Calculated properties

crystal, space group, case, method, remark, result
Ca3AuIn3Ge2, P-62m, -, optB88-vdW, -, density of states within about 0.2 eV of the Fermi energy 0.213 states/eV per atom
Ta2W3Mn, "R-3m, rhombohedral", keeping the Ta2V3Mn lattice, AM05, -, density of states within about 0.2 eV of the Fermi energy 1.218 states/eV per atom
Ti2V2C3, "R3m, rhombohedral", +2% isotropic strain within the (0001) plane, DFT (r2SCAN), -, density of states within about 0.2 eV of the Fermi energy 0.435 states/eV per atom; strain energy per atom 11.56 meV per atom; average of the two in-plane principal stresses (tension taken as positive) 8.784 GPa
Ag4Cu3, "C2/m, monoclinic", "(001)-oriented surface, t_film = 22.6 Å", DFT-PBEsol, -, density of states within about 0.2 eV of the Fermi energy 0.302 states/eV per atom
LaLi3Al2, "P6/mmm, hexagonal", -, DFT-PBEsol, "doubtful: the cells may differ in a second way, such as a distortion that only some of them made, so their differences needn't come from the stated change", density of states within about 0.2 eV of the Fermi energy 0.720 states/eV per atom
MoTaV2Ge2, P4mm, -, SG4, -, density of states within about 0.2 eV of the Fermi energy 0.750 states/eV per atom
Cr3Si-type Nb3Sb, -, +2% uniaxial deformation along [001], DFT-PBEsol, -, density of states within about 0.2 eV of the Fermi energy 0.576 states/eV per atom; strain energy per atom 5.915 meV per atom; uniaxial normal stress (compression negative) 5.426 GPa
Cu2Pt, "P-3m1, trigonal", -, HSEsol, -, density of states within about 0.2 eV of the Fermi energy 0.252 states/eV per atom; mean magnitude of the group velocity on the Fermi surface 11.30 10⁵ m/s
La3PdSn3Ge2, "P-62m, hexagonal", "(10-10)-oriented surface, t_film = 19.8 Å", DFT-PBEsol, "doubtful: the cells may differ in a second way, such as a distortion that only some of them made, so their differences needn't come from the stated change", density of states within about 0.2 eV of the Fermi energy 0.509 states/eV per atom
MgCuNiAl, "F-43m, cubic", keeping the MgPtNiAl lattice, DFT-PBEsol, -, density of states within about 0.2 eV of the Fermi energy 0.371 states/eV per atom; mean magnitude of the group velocity on the Fermi surface 8.452 10⁵ m/s; maximum local spin moment 0.000 μB; ħω_p (directional average) 7.251 eV; orientation-averaged ρλ product 8.144 10⁻¹⁶ Ω m²
Fe3CoPdMn, "P3m1, trigonal", -, MS-PBEl, -, density of states within about 0.2 eV of the Fermi energy 0.684 states/eV per atom; DOS spin polarization near E_F -28.66 %; maximum local spin moment 3.378 μB
Pu2Rh2In, "P4/mbm, tetragonal", -, DFT-PBEsol, -, density of states within about 0.2 eV of the Fermi energy 2.723 states/eV per atom; DOS spin polarization near E_F 82.16 %; maximum local spin moment 4.561 μB
CrB-type calcium monosilicide, -, -3% uniaxial deformation along [100], DFT (LDA), -, density of states within about 0.2 eV of the Fermi energy 0.485 states/eV per atom; mean magnitude of the group velocity on the Fermi surface 3.963 10⁵ m/s; strain energy per atom 5.617 meV per atom; uniaxial normal stress (compression negative) -2.683 GPa
ε-Au3In, -, +1.5% isotropic strain within the (001) plane, DFT (LDA), -, density of states within about 0.2 eV of the Fermi energy 0.331 states/eV per atom
TaMo3, "Fm-3m, cubic", -, MS0, -, density of states within about 0.2 eV of the Fermi energy 0.494 states/eV per atom; mean magnitude of the group velocity on the Fermi surface 7.088 10⁵ m/s
Mo2CrMn3, "R-3m, rhombohedral", -, DFT-PBEsol, -, density of states within about 0.2 eV of the Fermi energy 1.471 states/eV per atom; Voigt–Reuss–Hill shear modulus 106.2 GPa; Hill Young's modulus E_H 284.8 GPa; elastic stiffness constant C11 444.9 GPa; elastic stiffness constant C12 233.8 GPa; elastic stiffness constant C13 216.6 GPa